Computed values

- TiFeIr4Zn2 (P4/mmm): r2SCAN with spin–orbit coupling magnetic anisotropy constant K -5.98 MJ/m³, E$_{MAE}$ -4.1 meV per magnetic atom, total spin magnetisation (μ₀M_spin) 0.46 T
- SrMnO2Cl (Cmcm): r2SCAN with spin–orbit coupling magnetic anisotropy constant K 0.99 MJ/m³, E$_{MAE}$ 0.57 meV per magnetic atom
- 2H-barium manganite (P6$_{3}$/mmc): r2SCAN with spin–orbit coupling magnetic anisotropy constant K -0.32 MJ/m³, E$_{MAE}$ -0.14 meV per magnetic atom
- Pt$_{5}$Ni$_{4}$W (P4/mmm): r2SCAN with spin–orbit coupling magnetic anisotropy constant K 1.39 MJ/m³, E$_{MAE}$ 0.29 meV per magnetic atom
- YCoP (I41md): r2SCAN with spin–orbit coupling magnetic anisotropy constant K -0.39 MJ/m³, E$_{MAE}$ -0.12 meV per magnetic atom, total spin magnetisation (μ₀M_spin) 0.15 T
- C$_{15}$H$_{11}$Br$_{2}$MnN$_{3}$ (C2/c): r2SCAN with spin–orbit coupling magnetic anisotropy constant K 0.070 MJ/m³, E$_{MAE}$ 0.16 meV per magnetic atom
- Cu2MnGaS4 (I-42m): r2SCAN with spin–orbit coupling magnetic anisotropy constant K -0.087 MJ/m³, E$_{MAE}$ -0.081 meV per magnetic atom, total spin magnetisation (μ₀M_spin) 0.31 T
- MnMoN2 (P63/mmc): r2SCAN with spin–orbit coupling magnetic anisotropy constant K 0.19 MJ/m³, E$_{MAE}$ 0.047 meV per magnetic atom
- CrZnCsSe$_{3}$ (P2$_{1}$/m): r2SCAN with spin–orbit coupling magnetic anisotropy constant K 0.029 MJ/m³, E$_{MAE}$ 0.029 meV per magnetic atom, total spin magnetisation (μ₀M_spin) 0.22 T
- SnHfCrO$_{6}$ (P$\bar{3}$1c): r2SCAN with spin–orbit coupling magnetic anisotropy constant K -0.24 MJ/m³, E$_{MAE}$ -0.15 meV per magnetic atom, total spin magnetisation (μ₀M_spin) 0.23 T
- Cs3MnF7 (P4/mbm): r2SCAN with spin–orbit coupling magnetic anisotropy constant K -0.015 MJ/m³, E$_{MAE}$ -0.020 meV per magnetic atom, total spin magnetisation (μ₀M_spin) 0.16 T
- Cr$_{4}$Cu$_{3}$S$_{8}$ (R3m): r2SCAN with spin–orbit coupling magnetic anisotropy constant K -0.16 MJ/m³, E$_{MAE}$ -0.066 meV per magnetic atom, total spin magnetisation (μ₀M_spin) 0.50 T